Fe(110) on top of MgWO4(010); r2SCAN+rVV10 (remark: this method failed a lab check: a work of adhesion's change between two substrates); interfacial work of separation: 1.11 J/m^2; work of adhesion (capped at twice the metal surface energy): 1.11 J/m^2; Young–Dupré contact angle: 127 °
ScRh3(110) on a NaYS2(10-14) substrate, coincidence cell 2; r2SCAN+rVV10 (remark: this method failed a lab check: work of separation); interfacial work of separation: 2.06 J/m^2
SrHfO3(010) on a CaS(100) substrate; r2SCAN+rVV10; interfacial work of separation: 1.82 J/m^2; minimum distance across the interface d_min: 2.44 Å; potential step due to the interface dipole: -0.441 eV
Ba2ZrO4(001) on a ZnIn2Te4(100) substrate; r2SCAN+rVV10; interfacial work of separation: 0.35 J/m^2; minimum distance across the interface d_min: 2.15 Å; potential step due to the interface dipole: -2.28 eV
BaSiO3(001) on an AgAlSe2(101) substrate; r2SCAN+rVV10; interfacial work of separation: 0.674 J/m^2; minimum distance across the interface d_min: 1.76 Å; potential step due to the interface dipole: -1.86 eV
Cmcm CaPtO3(110) on P42/nmc ZrO2(100); r2SCAN+rVV10; interfacial work of separation: 2.42 J/m^2; minimum distance across the interface d_min: 2.03 Å; potential step due to the interface dipole: 0.732 eV
I4/mcm W2B(211) on Pm-3m LaMg(100), fit 2; r2SCAN+rVV10; interfacial work of separation: 3.14 J/m^2; minimum distance across the interface d_min: 2.66 Å; Φ(W2B) − Φ(LaMg): 2.49 eV
Fm-3m PbS(111) on P-62m CaAgP(10-10); r2SCAN+rVV10; interfacial work of separation: 1.49 J/m^2; minimum distance across the interface d_min: 2.81 Å; potential step due to the interface dipole: 0.320 eV
Ca(111) on top of B-terminated NbB2(0001); r2SCAN+rVV10; interfacial work of separation: 3.15 J/m^2; work of adhesion (capped at twice the metal surface energy): 1.12 J/m^2; Young–Dupré contact angle: 0 °; vertical distance across the interface: 1.99 Å
HfW2(100) on a Fe2B(001) substrate; r2SCAN+rVV10; interfacial work of separation: 5.27 J/m^2; minimum distance across the interface d_min: 2.26 Å; Φ(HfW2) − Φ(Fe2B): -1.40 eV
SiGe(110) on a ZnSnP2(110) substrate; r2SCAN+rVV10; interfacial work of separation: 2.43 J/m^2; closest atomic contact across the interface: 2.27 Å
cubic CdS(110) on a Zn2SnO4(010) [spinel (110)] substrate; r2SCAN+rVV10; interfacial work of separation: 1.36 J/m^2; minimum distance across the interface d_min: 2.23 Å; potential step due to the interface dipole: 0.262 eV
Mn3Ga(001) on an orthorhombic BaTiO3(010) substrate; r2SCAN+rVV10 (remark: this method failed a lab check: work of separation); interfacial work of separation: 1.38 J/m^2
Fm-3m Al(111) on P-421c Pd4S(110); r2SCAN+rVV10; interfacial work of separation: 4.32 J/m^2; minimum distance across the interface d_min: 2.45 Å; Φ(Al) − Φ(Pd4S): -0.664 eV
FeAl6(100) on a SiC(110) (F-43m) substrate; r2SCAN+rVV10 (remark: this method failed a lab check: work of separation); interfacial work of separation: 2.83 J/m^2
Pnma SrNbO3(100) on Immm Nb3B4(001); r2SCAN+rVV10; interfacial work of separation: 3.08 J/m^2; minimum distance across the interface d_min: 2.07 Å; Φ(SrNbO3) − Φ(Nb3B4): -1.76 eV
Hf(0001) on a NiBr2(0001) substrate; r2SCAN+rVV10 (remark: this method failed a lab check: work of separation); interfacial work of separation: 1.38 J/m^2
R-3m B13C2(0001) on R-3c AlF3(0001); r2SCAN+rVV10 (remark: this method failed a lab check: work of separation); interfacial work of separation: 1.50 J/m^2
LuPO4(100) on an InN(10-10) substrate; r2SCAN+rVV10; interfacial work of separation: 0.813 J/m^2; minimum distance across the interface d_min: 2.31 Å; potential step due to the interface dipole: 0.176 eV
P6/mmm SrPd5(0001) on F-43m SiGe(110); r2SCAN+rVV10 (remark: this method failed a lab check: work of separation); interfacial work of separation: 3.88 J/m^2
P3121 GaAsO4(01-12) on P2/c ScTaO4(010); r2SCAN+rVV10; interfacial work of separation: 1.39 J/m^2; minimum distance across the interface d_min: 1.95 Å; potential step due to the interface dipole: 1.25 eV
Fd-3m NdMg2(110) on Immm K2PtS2(011); r2SCAN+rVV10 (remark: this method failed a lab check: work of separation); interfacial work of separation: 0.642 J/m^2
BaAgP(10-10) on a SrCaSi(101) substrate; r2SCAN+rVV10; interfacial work of separation: 1.11 J/m^2; minimum distance across the interface d_min: 2.33 Å; potential step due to the interface dipole: 0.727 eV
Ti5Se4(110) on a Mo(110) substrate; r2SCAN+rVV10; interfacial work of separation: 2.31 J/m^2; minimum distance across the interface d_min: 2.51 Å; Φ(Ti5Se4) − Φ(Mo): -1.11 eV
Ru(0001) on top of Bi2O3(−101); r2SCAN+rVV10 (remark: this method failed a lab check: a work of adhesion's change between two substrates); interfacial work of separation: 1.48 J/m^2; work of adhesion (capped at twice the metal surface energy): 1.48 J/m^2; Young–Dupré contact angle: 123 °
cubic ZrO2(110) on a LaYO3(001) substrate; r2SCAN+rVV10; interfacial work of separation: 2.50 J/m^2; minimum distance across the interface d_min: 2.07 Å
tetragonal ZrO2(100) on a ScAlO3(001) substrate; r2SCAN+rVV10; interfacial work of separation: 2.15 J/m^2; minimum distance across the interface d_min: 2.04 Å; potential step due to the interface dipole: -0.915 eV
two-layer GaTe slab; r2SCAN+rVV10 (remark: this method failed a lab check: work of separation); work of adhesion: 0.228 J/m^2
La2BiO2(103) on a Ta2O5(110) substrate; r2SCAN+rVV10 (remark: this method failed a lab check: work of separation); interfacial work of separation: 1.29 J/m^2
PtSi(011) on a Ti3Se4(11-20) substrate; r2SCAN+rVV10; interfacial work of separation: 0.86 J/m^2; minimum distance across the interface d_min: 2.43 Å; Φ(PtSi) − Φ(Ti3Se4): 0.55 eV
Zn(0001) on top of Ta-terminated Ta2N(0001); r2SCAN+rVV10; interfacial work of separation: 3.30 J/m^2; work of adhesion (capped at twice the metal surface energy): 1.15 J/m^2; Young–Dupré contact angle: 0 °; vertical distance across the interface: 1.97 Å
Xe(100) on a CaIr2P2(10-10) substrate; r2SCAN+rVV10; interfacial work of separation: 0.236 J/m^2; minimum distance across the interface d_min: 2.95 Å; potential step due to the interface dipole: -0.662 eV